non-crystalline iron-tantalum-boron (55 at.% Fe, 10 at.% Ta and 35 at.% B) / DFT (r2SCAN) (remark: a learned potential made the glass; this method failed its lab check) / vibrational thermal conductivity at 300 K: 0.64 W/(m K)
cubic PbSe(100)/cubic SrSe(100) / r²SCAN+rVV10 / work of separation: 0.862 J/m² / shortest distance across: 3.08 Å / interface dipole: 0.955 eV
cubic LiSbZn (110) surface (F4̄3m, no. 216) / DFT (r2SCAN) / surface energy: 0.42 J/m2
CuMg2InS4 (I-42m) / DFT (r2SCAN) / shear modulus: 23.2 GPa / Young's modulus: 62.2 GPa / Poisson ratio: 0.34 / density: 3.36 g/cm³ / hydrostatic bulk modulus: 65.5 GPa / universal anisotropy index: 1.2
tetragonal AgAlMg₂Te₄ (I4̄2m, no. 121), holes in the valence band / HSE06 + spin-orbit coupling / highest power factor over relaxation time (300 K): 7.5 ×10¹⁰ W/(m K² s) / highest power factor over relaxation time (600 K): 21 ×10¹⁰ W/(m K² s) / highest power factor over relaxation time (900 K): 31 ×10¹⁰ W/(m K² s)
hexagonal Ge₂In₃La₃Ru (P6̄2m, no. 189) / DFT (r2SCAN) / resistivity times mean free path along worst axis: 40.8 ×10⁻¹⁶ Ω m²
tetragonal Na₆O₅Pb (I4mm, no. 107) / DFT (r2SCAN) / electronic permittivity: 3.31 / ionic permittivity: 4.91 / refractive index: 1.82 / birefringence: 0.034 / reflectance below the gap: 0.085 / electronic polarisability: 17.1 Å³ per formula unit
tetragonal SbScTi (P4/nmm, no. 129), 121Sb Mössbauer spectrum / DFT (r2SCAN) / isomer shift against InSb (Sb): 2.22 mm/s / quadrupole coupling (Sb): -0.37 mm/s / field gradient Vzz (Sb): 0.84 ×10²¹ V/m² / field gradient's asymmetry (Sb): 0.65
orthorhombic B₆C₃Nb₇ (Cmmm, no. 65) / DFT (r2SCAN) / plasma frequency: 3.04 eV / rms Fermi velocity: 4.62 ×10⁵ m/s / resistivity times mean free path: 26.8 ×10⁻¹⁶ Ω m² / lowest plasma frequency: 2.08 eV / highest plasma frequency: 3.58 eV / resistivity times mean free path along best axis: 20.4 ×10⁻¹⁶ Ω m²
cubic antiperovskite OPbSr₃, +2% biaxial strain in the (110) plane, other dimensions held / HISS+SOC (remark: doubtful: the gap is so narrow that the bands may be crossed or inverted) / computed smallest direct gap: 0.042 eV
monoclinic Au₂Cs₃P₂Rb (Pm, no. 6), neutral vacant phosphorus site (6-fold site), 32-atom cell / DFT (r2SCAN) (remark: doubtful: the moment doesn't fit the electron count, so bands are partly filled on this k-mesh) / net spin moment of the cell: 0.749 μB / largest spin moment on one atom: 0.019 μB
tetragonal Ga₆Mg (P4/nbm, no. 125) / DFT (r2SCAN) / field gradient Vzz (Mg): -1.09 ×10²¹ V/m² / field gradient's asymmetry (Mg): 0.00 / quadrupole coupling size (Mg): 5.24 MHz / highest NQR line (Mg): 1.57 MHz
KTaAs2 (I-42d), +1.6% biaxial strain in the (001) plane / hybrid DFT (HSE06) / lowest optical phonon at the zone centre (negative if imaginary): 24.94 cm⁻¹
hexagonal LiPd(0001)/trigonal TiTe₂(0001) / r²SCAN+rVV10 / work of separation: 1.46 J/m² / shortest distance across: 2.57 Å / contact potential: -1.33 eV
monoclinic Br₃Gd₅O₁₀Se₂ (C2/m, no. 12) / DFT (r2SCAN) / mean Bader basin volume (Gd): 14.9 Å³ / mean Bader basin volume (Se): 14.9 Å³ / mean Bader basin volume (Br): 35.4 Å³ / mean Bader basin volume (O): 13.6 Å³
TaOBr3 (C2/m), at 300 K / r²SCAN+rVV10 / lattice thermal conductivity: 3.1 W/(m K) / isotopically pure lattice thermal conductivity: 3.1 W/(m K) / lattice thermal conductivity in 100 nm grains: 2.6 W/(m K) / lattice thermal diffusivity: 2.1 mm²/s / isochoric heat capacity: 1.46 MJ/(m³ K) / heat capacity weighted anharmonic linewidth percent of frequency: 2.4